DFT results

1. ordered Ba0.5Ca0.5FBr in #99, using the BaSrF2Br2 cell parameters: MS1 calculated energy gap 5.32 eV
2. YZnPO in R-3m, holes: r²SCAN + spin-orbit coupling Seebeck coefficient at 600 K and a carrier concentration of 1e+18 cm⁻³ 603 μV K⁻¹, Seebeck coefficient at 600 K and a carrier concentration of 1e+19 cm⁻³ 405 μV K⁻¹, Seebeck coefficient at 600 K and a carrier concentration of 1e+20 cm⁻³ 210 μV K⁻¹, Seebeck coefficient at 600 K and a carrier concentration of 1e+21 cm⁻³ 46 μV K⁻¹
3. Ru2PdGa4 in I4/mmm: r²SCAN real part of the dielectric constant at a wavelength of 633 nm -1.7, imaginary part of the dielectric constant at a wavelength of 633 nm 11
4. ordered GaAs0.5P0.5 in #8: SCAN calculated energy gap 1.29 eV [expt.: GaAs0.5P0.5 (alloy, F-43m): band gap = 2.05 eV]
5. AsPrS in #62: r²SCAN praseodymium 5d density of states at the Fermi energy per eV per praseodymium atom 0.003, arsenic 4s density of states at the Fermi energy per eV per arsenic atom 0.002, arsenic 4p density of states at the Fermi energy per eV per arsenic atom 0.005, sulfur 3p density of states at the Fermi energy per eV per sulfur atom 0.001
6. AsRuTa in #216, T = 300 K: r²SCAN lattice thermal conductivity 27 W/m-K, κL (isotopically pure) 28 W/m-K, lattice thermal conductivity κL for 100 nm grains 15 W/m-K, phonon thermal diffusivity 12 mm²/s, heat capacity at constant volume (Cv) 2.22 MJ/(m³ K), heat-capacity-weighted relative anharmonic linewidth (% of phonon frequency) 0.35
7. monolayer HfSe2/Al(100): r²SCAN+rVV10 unrelaxed separation energy per unit area 0.376 J/m^2, interfacial spacing 3.068 Å, contact work function 4.448 eV, vacuum level change (sheet-covered minus bare surface) 0.528 eV
8. CuGdS2 in #14: r²SCAN enthalpy of formation -1.59 eV per atom
9. Cu19Ge in #123: r²SCAN net magnetization 0.00 μ_B/atom
10. KNa2OPS3 in #8, under 1.5 GPa pressure: PBEsol (remark: doubtful: it relaxed to a cell whose proportions differ from the given one's by over 8%; without LO-TO splitting) highest-frequency Γ mode without LO–TO splitting 987 1/cm
11. La2Mg2Zn15 in #166: r²SCAN interstitial electron count per f.u. 0.06
12. Ni3Fe2V(PO4)6 in R3: r²SCAN+U per-atom electron population of the occupied P(3p) states 1.0, P 3p-band center vs. EF (occupied states) -5.62 eV, per-atom electron population of the occupied O(2p) states 5.0, O 2p-band center vs. EF (occupied states) -3.57 eV